According to revPBE+D3, In3GaSb4 (indium gallium antimonide) (P-43m) has a volume of the conventional unit cell of 274.9 Å³, a number of formula units Z of 1 and a volume per atom of 34.36 Å³.
At the DFT (PBEsol) level, alpha-CuInSe2 shows a volume of the conventional unit cell of 386.1 Å³, a number of atoms in the cell of 16 and a volume per atom of 24.13 Å³.
At the SevenNet-0 (machine-learned potential) level, the Y-Ni-Zn compound YNi2Zn (P6_3/mmc) shows a volume of the conventional unit cell (Z = 2) of 130.3 Å³ and a volume per atom of 16.29 Å³.
According to PET-OMat-S (machine-learned potential), the Ta-Co-Al compound Ta3Co8Al (R3m) has a volume of the conventional unit cell (hexagonal axes, 36 atoms) of 447.0 Å³ and a volume per atom of 12.42 Å³.
At the DFT (PBEsol) level, Ge4Sn2Te3Se3 (C2/m) shows a volume of the conventional unit cell of 606.4 Å³ and a number of atoms in the cell of 24.
According to PET-OMat-S (machine-learned potential), Mg2Ni4AsP3 (Amm2) has a volume of the conventional unit cell (20 atoms) of 280.1 Å³.
According to PBE+D3, Li7Au2N3 (R-3m) has a volume of the conventional unit cell (hexagonal axes) of 412.0 Å³, a number of formula units Z of 3 and a volume per atom of 11.44 Å³.
According to DFT (PBEsol), PtPd4Ag3Au (Imm2) has a volume of the conventional unit cell of 278.1 Å³, a number of formula units Z of 2 and a volume per atom of 15.45 Å³.
According to r²SCAN+rVV10, the Ta-W compound TaW3 (Immm) has a volume of the conventional unit cell of 129.6 Å³ and a number of atoms in the cell of 8.
At the SevenNet-l3i5 (machine-learned potential) level, ScAlTa2O8 (I-4) shows a volume of the conventional unit cell of 251.6 Å³, a number of formula units Z of 2 and a volume per atom of 10.48 Å³.
According to DFT (PBEsol), Cu5Zn2Al (I4/mmm) has a volume of the conventional unit cell of 194.1 Å³, a number of formula units Z of 2 and a volume per atom of 12.13 Å³.
At the DFT (r2SCAN) level, InGaBi2O8 (indium gallium bismuth oxide) (P-1) shows a volume of the conventional unit cell of 151.8 Å³ and a number of atoms in the cell of 12.
At the DFT (r2SCAN) level, Cs2TeO2F4 (C2/m) shows a volume of the conventional unit cell of 348.7 Å³ and a number of formula units Z of 2.
At the AM05 level, the Zr-Ag-Ga compound Zr2AgGa (P4/mmm) shows a volume of the conventional unit cell of 74.03 Å³, a number of formula units Z of 1 and a volume per atom of 18.51 Å³.
According to DFT (LDA), Zr2TiAl (Fm-3m) (remark: doubtful) has a volume of the conventional unit cell of 297.1 Å³ and a number of atoms in the cell of 16.
At the LDA+U level, TiSiO4 (Cmmm) shows a volume of the conventional unit cell of 106.9 Å³, a number of atoms in the cell of 12 and a volume per atom of 8.905 Å³.